Task: estimate the r2SCAN with spin–orbit coupling result for Na2AgYF6 (No. 14).
Answer: valence-band spin splitting 0.00 meV, linear spin-splitting coefficient for holes 0.00 eV Å, CB spin splitting 0.00 meV and conduction-band spin-splitting coefficient α 0.00 eV Å

Q: What does r2SCAN with spin–orbit coupling give for Tl2InCl3 (Cmcm)?
A: The valence-band spin splitting is 0.00 meV, the linear spin-splitting coefficient for holes is 0.00 eV Å, the CB spin splitting is 0.00 meV and the conduction-band spin-splitting coefficient α is 0.00 eV Å.

Q: What does r2SCAN with spin–orbit coupling give for KCoS2 (No. 164)?
A: The valence-band spin splitting is 0.00 meV, the linear spin-splitting coefficient for holes is 0.00 eV Å, the CB spin splitting is 0.00 meV and the conduction-band spin-splitting coefficient α is 0.00 eV Å.

Q: What does r2SCAN with spin–orbit coupling give for CeAg2Sc2S6 (No. 12)?
A: The valence-band spin splitting is 0.00 meV, the linear spin-splitting coefficient for holes is 0.00 eV Å, the CB spin splitting is 0.00 meV and the conduction-band spin-splitting coefficient α is 0.00 eV Å.

Task: estimate the r2SCAN with spin–orbit coupling result for Na3Tl3SnO8 (R-3m).
Answer: valence-band spin splitting 0.00 meV, linear spin-splitting coefficient for holes 0.00 eV Å, CB spin splitting 0.00 meV and conduction-band spin-splitting coefficient α 0.00 eV Å

Task: estimate the r2SCAN with spin–orbit coupling result for In3ZrF7 (No. 1).
Answer: valence-band spin splitting 0.00 meV and CB spin splitting 10 meV

Task: estimate the r2SCAN with spin–orbit coupling result for Ca2BeGe2O7 (No. 113).
Answer: valence-band spin splitting 1 meV and CB spin splitting 0.00 meV

Task: estimate the r2SCAN with spin–orbit coupling result for FrHS2O6F2 (No. 15).
Answer: valence-band spin splitting 0.00 meV, linear spin-splitting coefficient for holes 0.00 eV Å, CB spin splitting 0.00 meV and conduction-band spin-splitting coefficient α 0.00 eV Å

Task: estimate the r2SCAN with spin–orbit coupling result for (NH4)2MgF4 (No. 14).
Answer: valence-band spin splitting 0.00 meV, linear spin-splitting coefficient for holes 0.00 eV Å, CB spin splitting 0.00 meV and conduction-band spin-splitting coefficient α 0.00 eV Å

Task: estimate the r2SCAN with spin–orbit coupling result for CaSc2Te4 (No. 74).
Answer: valence-band spin splitting 0.00 meV, linear spin-splitting coefficient for holes 0.00 eV Å, CB spin splitting 0.00 meV and conduction-band spin-splitting coefficient α 0.00 eV Å

Task: estimate the r2SCAN with spin–orbit coupling result for Zn2Ni3O8 (P63mc).
Answer: valence-band spin splitting 0.00 meV and CB spin splitting 0.00 meV

Task: estimate the r2SCAN with spin–orbit coupling result for TlYSi2O6 (No. 15).
Answer: valence-band spin splitting 0.00 meV, linear spin-splitting coefficient for holes 0.00 eV Å, CB spin splitting 0.00 meV and conduction-band spin-splitting coefficient α 0.00 eV Å

Task: estimate the r2SCAN with spin–orbit coupling result for C9H8N2O7S (P-1).
Answer: valence-band spin splitting 0.00 meV, linear spin-splitting coefficient for holes 0.00 eV Å, CB spin splitting 0.00 meV and conduction-band spin-splitting coefficient α 0.00 eV Å

Q: What does r2SCAN with spin–orbit coupling give for LiTaO3 (No. 99)?
A: The valence-band spin splitting is 0.00 meV and the CB spin splitting is 0.00 meV.

Task: estimate the r2SCAN with spin–orbit coupling result for Rb2Ti4H3F21 (No. 2).
Answer: valence-band spin splitting 0.00 meV, linear spin-splitting coefficient for holes 0.00 eV Å, CB spin splitting 0.00 meV and conduction-band spin-splitting coefficient α 0.00 eV Å

Task: estimate the r2SCAN with spin–orbit coupling result for CdGaBrCl4 (C2/m).
Answer: valence-band spin splitting 0.00 meV, linear spin-splitting coefficient for holes 0.00 eV Å, CB spin splitting 0.00 meV and conduction-band spin-splitting coefficient α 0.00 eV Å

Task: estimate the r2SCAN with spin–orbit coupling result for CaBiO(CO3)F (No. 54).
Answer: valence-band spin splitting 0.00 meV, linear spin-splitting coefficient for holes 0.00 eV Å, CB spin splitting 0.00 meV and conduction-band spin-splitting coefficient α 0.00 eV Å

Q: What does r2SCAN with spin–orbit coupling give for CaSeO3 (No. 14)?
A: The valence-band spin splitting is 0.00 meV, the linear spin-splitting coefficient for holes is 0.00 eV Å, the CB spin splitting is 0.00 meV and the conduction-band spin-splitting coefficient α is 0.00 eV Å.

Task: estimate the r2SCAN with spin–orbit coupling result for Na4GaIr3S8 (No. 166).
Answer: valence-band spin splitting 0.00 meV, linear spin-splitting coefficient for holes 0.00 eV Å, CB spin splitting 0.00 meV and conduction-band spin-splitting coefficient α 0.00 eV Å

Task: estimate the r2SCAN with spin–orbit coupling result for TlY(BO3)2 (No. 148).
Answer: valence-band spin splitting 0.00 meV, linear spin-splitting coefficient for holes 0.00 eV Å, CB spin splitting 0.00 meV and conduction-band spin-splitting coefficient α 0.00 eV Å

Task: estimate the r2SCAN with spin–orbit coupling result for K2Zn3S4 (Ibam).
Answer: valence-band spin splitting 0.00 meV, linear spin-splitting coefficient for holes 0.00 eV Å, CB spin splitting 0.00 meV and conduction-band spin-splitting coefficient α 0.00 eV Å

Q: What does r2SCAN with spin–orbit coupling give for Na2TlCl3 (No. 26)?
A: The valence-band spin splitting is 0.00 meV, the CB spin splitting is 15 meV and the conduction-band spin-splitting coefficient α is 0.38 eV Å.

Q: What does r2SCAN with spin–orbit coupling give for C12H12N2O2S (No. 2)?
A: The valence-band spin splitting is 0.00 meV, the linear spin-splitting coefficient for holes is 0.00 eV Å, the CB spin splitting is 0.00 meV and the conduction-band spin-splitting coefficient α is 0.00 eV Å.

Q: What does r2SCAN with spin–orbit coupling give for RbSc(SeO3)2 (No. 186)?
A: The valence-band spin splitting is 1 meV and the CB spin splitting is 0.00 meV.